{"compound": "Ti3Ge", "space_group": "I-4", "method": "r²SCAN", "cell volume [Å³]": 535.7, "number of formula units Z": 8}
{"compound": "Li5I2Br3", "space_group": "I4/mmm", "method": "r²SCAN", "cell volume [Å³]": 472.6, "number of formula units Z": 2, "volume per atom [Å³]": 23.63}
{"compound": "Hf4ZrN5", "space_group": "Immm", "method": "r²SCAN", "cell volume [Å³]": 232.0, "number of formula units Z": 2}
{"compound": "CuGaTe2", "space_group": "R3m", "method": "PBE", "cell volume (hexagonal axes) [Å³]": 352.7, "number of formula units Z": 3}
{"compound": "AgPH2S", "space_group": "P2", "method": "r²SCANh", "cell volume [Å³]": 356.8, "number of atoms in the cell": 20}
{"compound": "cubic perovskite CsCaF3", "space_group": "Pm-3m", "method": "r²SCAN+rVV10", "cell volume (Z = 1) [Å³]": 90.50}
{"compound": "V3SeBr7", "space_group": "Cm", "method": "r²SCAN+U+rVV10", "cell volume [Å³]": 572.7, "number of formula units Z": 2, "volume per atom [Å³]": 26.03}
{"compound": "VO2", "space_group": "I41/amd", "method": "SevenNet-l3i5 (machine-learned potential)", "cell volume [Å³]": 138.0, "number of atoms in the cell": 12, "volume per atom [Å³]": 11.50}